Crystal	Space group	Theory	Result
intermetallic Sc₂MgAl	P4/mmm	r²SCAN	quadrupole coupling size (Mg) 2.87 MHz; highest NQR line (Mg) 0.861 MHz; field gradient Vzz (Al) 0.78 ×10²¹ V/m²; field gradient's asymmetry (Al) 0.00; quadrupole coupling size (Al) 2.75 MHz; highest NQR line (Al) 0.825 MHz
C₁₆H₁₃NO₃S	P1̄	r²SCAN+rVV10	quadrupole coupling size (S) 13.8 MHz; highest NQR line (S) 6.92 MHz
BaGeB2Se6	P1	r²SCAN	quadrupole coupling size (Ge) 10.2 MHz; highest NQR line (Ge) 1.67 MHz
Lu(OH)2Cl	P21/m	r²SCAN+rVV10	quadrupole coupling size (Cl) 10.9 MHz; highest NQR line (Cl) 5.66 MHz
Ba2Eu3Cu2Mn2O12	I4/mmm	r²SCAN+U	quadrupole coupling size (Cu) 49.6 MHz; highest NQR line (Cu) 24.8 MHz; field gradient Vzz (Mn) -3.23 ×10²¹ V/m²; field gradient's asymmetry (Mn) 0.98; quadrupole coupling size (Mn) 25.8 MHz; highest NQR line (Mn) 6.84 MHz
Pa2NHSe2	Ibam	r²SCAN	quadrupole coupling size (H) 0.0053 MHz; highest NQR line (H) 0.0041 MHz; field gradient Vzz (Se) -1.84 ×10²¹ V/m²; field gradient's asymmetry (Se) 0.46
KTiCl₄ (potassium titanium chloride)	C2/c	r²SCAN+U+rVV10	quadrupole coupling size (Ti) 45.4 MHz; highest NQR line (Ti) 9.53 MHz
ZnVTeO₆	C2/c	r²SCAN	quadrupole coupling size (V) 6.00 MHz; highest NQR line (V) 1.28 MHz; field gradient Vzz (Te) -8.90 ×10²¹ V/m²; field gradient's asymmetry (Te) 0.43